## CsCl-type LiAu in Pm-3m
PBEsol results
unit cell volume (Z = 1): 28.53 Å³
volume per atom: 14.26 Å³

## Cs3H2F in P-3m1
PET-MAD-S 1.6 (machine-learned potential) results
unit cell volume: 180.9 Å³
number of formula units Z: 1

## VNi4Si5 in P3m1
MACE-MPA-0 (machine-learned potential) results
unit cell volume (10 atoms): 133.0 Å³
volume per atom: 13.30 Å³

## Pd3Be in Pnma
r2SCAN results
unit cell volume (Z = 4): 210.4 Å³
volume per atom: 13.15 Å³

## In8NAs4Sb3 in P3m1
PET-OMat-S (machine-learned potential) results
unit cell volume: 486.8 Å³
number of atoms in the cell: 16
volume per atom: 30.42 Å³

## BeCdZn2Se4 in Pmm2
r2SCAN results
unit cell volume (8 atoms): 181.1 Å³
volume per atom: 22.64 Å³

## Sn2P2Se6 in R-3
r²SCAN+rVV10 results
unit cell volume (hexagonal axes, 30 atoms): 818.1 Å³

## SnH in R-3m
rev-vdW-DF2 results
unit cell volume (hexagonal axes): 235.8 Å³
number of formula units Z: 6